Within GGA-PBEsol, AgIn in P-3m1, trigonal is found to have a cell volume V (Z = 2) of 82.06 Å³. Within LAK, TiAuZn2 in F-43m is found to have a volume of the conventional unit cell (Z = 4) of 257.4 Å³. Within r²SCAN, DyAuPb in F-43m is found to have a unit cell volume of 319.1 Å³, a number of formula units Z of 4 and a volume per atom of 26.59 Å³. TaNbPdTe6 in Cm was studied in rVV10, where its cell volume V equals 510.5 Å³ and its number of atoms in the cell equals 18. Within r²SCAN, NdBC in P212121, orthorhombic is found to have a unit cell volume of 881.4 Å³ and a number of formula units Z of 20. Lu2BeSe4 in Fd-3m was studied in r2SCAN+rVV10, where its conventional cell volume equals 1314 Å³, its number of atoms in the cell equals 56 and its volume per atom equals 23.47 Å³. Within DFT-LDA, Ti2MoGa in Fm-3m is found to have a volume of the unit cell (Z = 4) of 236.6 Å³ and a volume per atom of 14.79 Å³. AuI2 in C2/m, monoclinic was studied in r2SCAN+rVV10, where its unit cell volume equals 208.0 Å³ and its number of formula units Z equals 2. Within GGA-PBEsol, Sr3Ag2Zn2Sb4 in P-3m1 is found to have a unit cell volume (11 atoms) of 299.3 Å³. Within PET-OMAD-S (machine-learned potential), MgCdZn2O4 in P3m1, trigonal is found to have a unit cell volume of 102.6 Å³ and a number of formula units Z of 1. Within r²SCAN, normal spinel Mg2SnO4 is found to have a unit cell volume of 629.8 Å³, a number of formula units Z of 8 and a volume per atom of 11.25 Å³. HfW3O8 in P3m1, trigonal was studied in HSE, where its volume of the unit cell (Z = 1) equals 138.1 Å³. Within GGA-PBEsol, Au7Ni2In2 in C2/m is found to have a unit-cell volume of 392.3 Å³, a number of formula units Z of 2 and a volume per atom of 17.83 Å³. Bi3Se3O2 in I4/mmm was studied in MACE-MPA-0+D3(BJ) (machine-learned potential), where its unit cell volume equals 718.7 Å³ and its number of atoms in the cell equals 32. CdZnO2 in Pmc21, orthorhombic was studied in PET-OMat-S (machine-learned potential), where its volume of the unit cell equals 116.4 Å³ and its number of atoms in the cell equals 8. Within r²SCAN, La2FePt3Si4 in P-4m2, tetragonal is found to have a unit cell volume of 180.6 Å³ and a number of formula units Z of 1.